## Pb2TiSiO6 (P4/mmm)
vdW-DF-C09 results
cell volume: 113.1 Å³
number of atoms in the cell: 10

## Sc2Cu3 (I4/mmm)
r2SCAN meta-GGA results
volume of the unit cell: 157.2 Å³
number of atoms in the cell: 10

## Ti2Pt8Zn3InGa2 (I4/mmm)
r2SCAN meta-GGA results
conventional cell volume (32 atoms): 483.0 Å³

## Hf4Fe5Al (P4/mmm)
r2SCAN meta-GGA results
volume of the unit cell: 150.4 Å³
number of formula units Z: 1

## CuFe (R-3m)
MACE-MPA-0 (machine-learned potential) results
unit cell volume (hexagonal axes, Z = 3): 71.65 Å³

## LiGaBr4 (lithium tetrabromogallate) (P2_1/c)
r2SCAN+rVV10 results
volume of the conventional unit cell (24 atoms): 669.6 Å³

## CaSbF6 (R-3)
DFT (PBEsol) results
volume of the conventional unit cell (hexagonal axes, 24 atoms): 465.3 Å³
volume per atom: 19.39 Å³

## Ta3W3Mo2 (Immm)
HSE06 hybrid DFT results
cell volume V (Z = 2): 262.6 Å³
volume per atom: 16.41 Å³